crystal, symmetry, case, theory, Seebeck coefficient at 600 K (doping 1e+18 per cm³) [μV/K], Seebeck coefficient at 600 K (doping 1e+19 per cm³) [μV/K], Seebeck coefficient at 600 K (doping 1e+20 per cm³) [μV/K], Seebeck coefficient at 600 K (doping 1e+21 per cm³) [μV/K]
AlBeHO5Si, "P2_1/c, No. 14", p-type conduction, r²SCAN + spin-orbit coupling, 786, 588, 389, 190
IrSSn, "P2_1/c, No. 14", p-type conduction, HSE06 + spin-orbit coupling, 500, 308, 139, 59